DFT results

r2SCAN with spin–orbit coupling gives alpha-boron a ratio of electrical conductivity to relaxation time at 900 K without doping of 0.00075 ×10¹⁸ per Ω m s.

HSE06 with spin–orbit coupling gives NaCuTiS3 [Pnma] a ratio of electrical conductivity to relaxation time at 600 K without doping of 0.0012 ×10¹⁸ per Ω m s and a ratio of electrical conductivity to relaxation time at 900 K without doping of 0.039 ×10¹⁸ per Ω m s.

HSE06 with spin–orbit coupling predicts that copper(I) vanadate [I-42m] has a ratio of electrical conductivity to relaxation time at 900 K without doping of 0.00016 ×10¹⁸ per Ω m s.

r2SCAN with spin–orbit coupling predicts that WAl5 [P6_322] (remark: The undoped crystal's own electrons and holes change the coefficient by 10 μV/K or more up to 10²¹ per cm³ at 300 K, up to 10²¹ at 600 K and up to 10²¹ at 900 K, and the second set's often at heavier doping and lower temperature too. Those values, of which some even have their sign reversed, hang on the overlap, and on giving electrons and holes the same relaxation time. HSE06 gives these bands no gap) has a σ_a/τ (undoped, 300 K) of 360 ×10¹⁸ per Ω m s, a σ_a/τ (undoped, 600 K) of 360 ×10¹⁸ per Ω m s, a σ_a/τ (undoped, 900 K) of 360 ×10¹⁸ per Ω m s, an intrinsic electrical conductivity in the c direction divided by the relaxation time at 300 K of 260 ×10¹⁸ per Ω m s, an intrinsic electrical conductivity in the c direction divided by the relaxation time at 600 K of 260 ×10¹⁸ per Ω m s and an intrinsic electrical conductivity in the c direction divided by the relaxation time at 900 K of 260 ×10¹⁸ per Ω m s.

r2SCAN with spin–orbit coupling predicts that Zn2SnGeAs4 [I-4] (remark: The undoped crystal's own electrons and holes change the coefficient by 10 μV/K or more up to 10¹⁸ per cm³ at 600 K and up to 10¹⁹ at 900 K, and the second set's often at heavier doping and lower temperature too. Those values, of which some even have their sign reversed, hang on the gap, and on giving electrons and holes the same relaxation time. r2SCAN usually makes a gap too narrow. HSE06 gives these bands a gap of 0.82 eV) has a ratio of electrical conductivity to relaxation time at 300 K without doping of 0.00071 ×10¹⁸ per Ω m s, a ratio of electrical conductivity to relaxation time at 600 K without doping of 0.072 ×10¹⁸ per Ω m s and a ratio of electrical conductivity to relaxation time at 900 K without doping of 0.40 ×10¹⁸ per Ω m s.

HSE06 with spin–orbit coupling predicts that Rb2Se2 [P-62m] has a σ_a/τ (undoped, 900 K) of 3.8e-05 ×10¹⁸ per Ω m s and an intrinsic electrical conductivity in the c direction divided by the relaxation time at 900 K of 0.00087 ×10¹⁸ per Ω m s.

HSE06 with spin–orbit coupling gives beta-molybdenum disilicide a ratio of electrical conductivity to relaxation time at 300 K without doping of 8.4e-05 ×10¹⁸ per Ω m s, a ratio of electrical conductivity to relaxation time at 600 K without doping of 0.043 ×10¹⁸ per Ω m s and a ratio of electrical conductivity to relaxation time at 900 K without doping of 0.44 ×10¹⁸ per Ω m s.

HSE06 with spin–orbit coupling predicts that Bi4Te5S [Cm] has an undoped σ/τ along the least conducting axis at 300 K of 0.18 ×10¹⁸ per Ω m s, an undoped σ/τ along the least conducting axis at 600 K of 0.64 ×10¹⁸ per Ω m s and an undoped σ/τ along the least conducting axis at 900 K of 1.4 ×10¹⁸ per Ω m s.

HSE06 with spin–orbit coupling gives cadmium indium selenide [I-42m] a σ_a/τ (undoped, 900 K) of 0.00029 ×10¹⁸ per Ω m s and an intrinsic electrical conductivity in the c direction divided by the relaxation time at 900 K of 0.00026 ×10¹⁸ per Ω m s.

HSE06 with spin–orbit coupling gives AuGa5Te8 [C2] a ratio of electrical conductivity to relaxation time along the highest-conductivity axis at 300 K without doping of 0.00018 ×10¹⁸ per Ω m s, a ratio of electrical conductivity to relaxation time along the highest-conductivity axis at 600 K without doping of 0.040 ×10¹⁸ per Ω m s, a ratio of electrical conductivity to relaxation time along the highest-conductivity axis at 900 K without doping of 0.34 ×10¹⁸ per Ω m s, an undoped electrical conductivity normalised by relaxation time τ (second principal axis, 300 K) of 0.00013 ×10¹⁸ per Ω m s, an undoped electrical conductivity normalised by relaxation time τ (second principal axis, 600 K) of 0.032 ×10¹⁸ per Ω m s and an undoped electrical conductivity normalised by relaxation time τ (second principal axis, 900 K) of 0.29 ×10¹⁸ per Ω m s.

r2SCAN with spin–orbit coupling gives Ta4Ir5Sb5 [I-4] (remark: The undoped crystal's own electrons and holes change the coefficient by 10 μV/K or more up to 10¹⁸ per cm³ at 900 K, and the second set's often at heavier doping and lower temperature too. Those values hang on the gap, and on giving electrons and holes the same relaxation time. HSE06 gives these bands a gap of 1.53 eV) a ratio of electrical conductivity to relaxation time at 600 K without doping of 0.00025 ×10¹⁸ per Ω m s and a ratio of electrical conductivity to relaxation time at 900 K without doping of 0.015 ×10¹⁸ per Ω m s.

r2SCAN with spin–orbit coupling predicts that WCoB [Pnma] (remark: The undoped crystal's own electrons and holes change the coefficient by 10 μV/K or more up to 10²¹ per cm³ at 300 K, up to 10²¹ at 600 K and up to 10²¹ at 900 K, and the second set's often at heavier doping and lower temperature too. Those values, of which some even have their sign reversed, hang on the overlap, and on giving electrons and holes the same relaxation time. r2SCAN can close a real gap. HSE06 gives these bands no gap) has an intrinsic electrical conductivity in the c direction divided by the relaxation time at 300 K of 54 ×10¹⁸ per Ω m s, an intrinsic electrical conductivity in the c direction divided by the relaxation time at 600 K of 55 ×10¹⁸ per Ω m s and an intrinsic electrical conductivity in the c direction divided by the relaxation time at 900 K of 58 ×10¹⁸ per Ω m s.

r2SCAN with spin–orbit coupling predicts that lead dioxide [C2/m] (remark: The undoped crystal's own electrons and holes change the coefficient by 10 μV/K or more up to 10¹⁹ per cm³ at 300 K, up to 10²⁰ at 600 K and up to 10²¹ at 900 K, and the second set's often at heavier doping and lower temperature too. Those values, of which some even have their sign reversed, hang on the gap, and on giving electrons and holes the same relaxation time. r2SCAN usually makes a gap too narrow. HSE06 gives these bands a gap of 0.77 eV) has a ratio of electrical conductivity to relaxation time along the highest-conductivity axis at 300 K without doping of 0.45 ×10¹⁸ per Ω m s, a ratio of electrical conductivity to relaxation time along the highest-conductivity axis at 600 K without doping of 2.8 ×10¹⁸ per Ω m s, a ratio of electrical conductivity to relaxation time along the highest-conductivity axis at 900 K without doping of 6.2 ×10¹⁸ per Ω m s, an undoped electrical conductivity normalised by relaxation time τ (second principal axis, 300 K) of 0.37 ×10¹⁸ per Ω m s, an undoped electrical conductivity normalised by relaxation time τ (second principal axis, 600 K) of 2.5 ×10¹⁸ per Ω m s and an undoped electrical conductivity normalised by relaxation time τ (second principal axis, 900 K) of 6.1 ×10¹⁸ per Ω m s.

r2SCAN with spin–orbit coupling gives BaSn3Te4 [Cmmm] (remark: The undoped crystal's own electrons and holes change the coefficient by 10 μV/K or more up to 10¹⁸ per cm³ at 600 K and up to 10¹⁹ at 900 K, and the second set's often at heavier doping and lower temperature too. Those values, of which some even have their sign reversed, hang on the gap, and on giving electrons and holes the same relaxation time. r2SCAN usually makes a gap too narrow. HSE06 gives these bands a gap of 0.41 eV) a σ_a/τ (undoped, 300 K) of 0.0042 ×10¹⁸ per Ω m s, a σ_a/τ (undoped, 600 K) of 0.16 ×10¹⁸ per Ω m s, a σ_a/τ (undoped, 900 K) of 0.91 ×10¹⁸ per Ω m s, an undoped electrical conductivity over relaxation time along the b axis at 300 K of 0.0039 ×10¹⁸ per Ω m s, an undoped electrical conductivity over relaxation time along the b axis at 600 K of 0.13 ×10¹⁸ per Ω m s and an undoped electrical conductivity over relaxation time along the b axis at 900 K of 0.76 ×10¹⁸ per Ω m s.

r2SCAN with spin–orbit coupling predicts that tin triphosphide [R-3m] (remark: The undoped crystal's own electrons and holes change the coefficient by 10 μV/K or more up to 10²¹ per cm³ at 300 K, up to 10²¹ at 600 K and up to 10²¹ at 900 K, and the second set's often at heavier doping and lower temperature too. Those values hang on the overlap, and on giving electrons and holes the same relaxation time. r2SCAN can close a real gap. HSE06 gives these bands no gap) has a σ_a/τ (undoped, 300 K) of 210 ×10¹⁸ per Ω m s, a σ_a/τ (undoped, 600 K) of 210 ×10¹⁸ per Ω m s, a σ_a/τ (undoped, 900 K) of 210 ×10¹⁸ per Ω m s, an intrinsic electrical conductivity in the c direction divided by the relaxation time at 300 K of 410 ×10¹⁸ per Ω m s, an intrinsic electrical conductivity in the c direction divided by the relaxation time at 600 K of 410 ×10¹⁸ per Ω m s and an intrinsic electrical conductivity in the c direction divided by the relaxation time at 900 K of 410 ×10¹⁸ per Ω m s.

r2SCAN with spin–orbit coupling predicts that Sr3GeN3 [R-3] (remark: The undoped crystal's own electrons and holes change the coefficient by 10 μV/K or more up to 10¹⁹ per cm³ at 600 K and up to 10²⁰ at 900 K, and the second set's often at heavier doping and lower temperature too. Those values, of which some even have their sign reversed, hang on the gap, and on giving electrons and holes the same relaxation time. r2SCAN usually makes a gap too narrow. HSE06 gives these bands a gap of 0.79 eV) has a σ_a/τ (undoped, 300 K) of 0.00059 ×10¹⁸ per Ω m s, a σ_a/τ (undoped, 600 K) of 0.10 ×10¹⁸ per Ω m s, a σ_a/τ (undoped, 900 K) of 0.68 ×10¹⁸ per Ω m s, an intrinsic electrical conductivity in the c direction divided by the relaxation time at 300 K of 0.00091 ×10¹⁸ per Ω m s, an intrinsic electrical conductivity in the c direction divided by the relaxation time at 600 K of 0.14 ×10¹⁸ per Ω m s and an intrinsic electrical conductivity in the c direction divided by the relaxation time at 900 K of 0.95 ×10¹⁸ per Ω m s.

HSE06 with spin–orbit coupling predicts that In2TeSe2 [C2/m] has a ratio of electrical conductivity to relaxation time along the highest-conductivity axis at 600 K without doping of 0.0020 ×10¹⁸ per Ω m s, a ratio of electrical conductivity to relaxation time along the highest-conductivity axis at 900 K without doping of 0.070 ×10¹⁸ per Ω m s, an undoped electrical conductivity normalised by relaxation time τ (second principal axis, 600 K) of 0.00056 ×10¹⁸ per Ω m s, an undoped electrical conductivity normalised by relaxation time τ (second principal axis, 900 K) of 0.018 ×10¹⁸ per Ω m s, an undoped σ/τ along the least conducting axis at 600 K of 0.00051 ×10¹⁸ per Ω m s and an undoped σ/τ along the least conducting axis at 900 K of 0.016 ×10¹⁸ per Ω m s.

r2SCAN with spin–orbit coupling predicts that Bi2TeI [R-3m] (remark: The undoped crystal's own electrons and holes change the coefficient by 10 μV/K or more up to 10²⁰ per cm³ at 300 K, up to 10²⁰ at 600 K and up to 10²¹ at 900 K, and the second set's often at heavier doping and lower temperature too. Those values, of which some even have their sign reversed, hang on the overlap, and on giving electrons and holes the same relaxation time. r2SCAN can close a real gap. HSE06 gives these bands no gap) has a ratio of electrical conductivity to relaxation time at 300 K without doping of 7.4 ×10¹⁸ per Ω m s, a ratio of electrical conductivity to relaxation time at 600 K without doping of 12 ×10¹⁸ per Ω m s and a ratio of electrical conductivity to relaxation time at 900 K without doping of 14 ×10¹⁸ per Ω m s.